| Crystal | Symmetry | Theory | Result |
|---|---|---|---|
| V2Co2Zn | No. 127 | r²SCAN | unscreened plasma energy of free electrons 2.50 eV; least unscreened plasma energy over polarisations 2.20 eV; lowest plasmon 15.81 eV; sunlight absorbed by an opaque piece 39 %; daylight through a 10 nm film 13 %; width of hyperbolic range 0.00 eV |
| CaLaPd2In4 | No. 38 | r²SCAN | unscreened plasma energy of free electrons 3.60 eV; least unscreened plasma energy over polarisations 3.49 eV; lowest plasmon 11.89 eV; plasmonic quality −ε1/ε2 at 633 nm 0.01; sunlight absorbed by an opaque piece 41 %; daylight through a 10 nm film 23 % |
| MoPt2Au | No. 123 | r²SCAN | unscreened plasma energy of free electrons 6.24 eV; least unscreened plasma energy over polarisations 5.36 eV; lowest plasmon 11.91 eV; plasmonic quality −ε1/ε2 at 633 nm 0.04; sunlight absorbed by an opaque piece 33 %; daylight through a 10 nm film 13 % |
| Sn4Sb3Se | No. 65 | r2SCAN+rVV10 | unscreened plasma energy of free electrons 6.53 eV; least unscreened plasma energy over polarisations 6.30 eV; lowest plasmon 15.03 eV; plasmonic quality −ε1/ε2 at 633 nm 0.64; sunlight absorbed by an opaque piece 23 %; daylight through a 10 nm film 12 % |